Calculated properties

Within r2SCAN+U, VAlGa₂O₆ in C2/c, no. 15 is found to have an average Bader volume per Ga atom of 8.4 Å3, an average Bader volume per Al atom of 3.2 Å3, an average Bader volume per V atom of 7.9 Å3 and an average Bader volume per O atom of 12.5 Å3.
Within r2SCAN+rVV10, Y₄LaTe₆ in Cmcm, no. 63 is found to have an average Bader volume per La atom of 23.8 Å3, an average Bader volume per Y atom of 17.0 Å3 and an average Bader volume per Te atom of 41.7 Å3.
Rh₁₂RuMn₃ in P4/mmm, no. 123 was studied in r2SCAN, where its average Bader volume per Mn atom equals 9.9 Å3, its average Bader volume per Ru atom equals 13.3 Å3 and its average Bader volume per Rh atom equals 14.7 Å3.
Within r2SCAN, Ta₂Sr₂O₇ in Cmc2₁, no. 36 is found to have an average Bader volume per Sr atom of 16.7 Å3, an average Bader volume per Ta atom of 9.1 Å3 and an average Bader volume per O atom of 14.6 Å3.
Within r2SCAN, Ni₁₅CoGe₄ in P4/mmm, no. 123 is found to have an average Bader volume per Co atom of 10.4 Å3, an average Bader volume per Ni atom of 10.6 Å3 and an average Bader volume per Ge atom of 12.3 Å3.
Zn₅Pd₄Ta in P4/mmm, no. 123 was studied in r2SCAN, where its average Bader volume per Ta atom equals 17.0 Å3, its average Bader volume per Pd atom equals 16.6 Å3 and its average Bader volume per Zn atom equals 11.9 Å3.
IrNiHf in Cmcm, no. 63 was studied in r2SCAN, where its average Bader volume per Hf atom equals 11.9 Å3, its average Bader volume per Ni atom equals 12.4 Å3 and its average Bader volume per Ir atom equals 20.2 Å3.
Within r2SCAN+rVV10, ThCs₂Br₂Cl₄ in C2/m, no. 12 is found to have an average Bader volume per Cs atom of 38.2 Å3, an average Bader volume per Th atom of 20.2 Å3, an average Bader volume per Br atom of 39.3 Å3 and an average Bader volume per Cl atom of 33.6 Å3.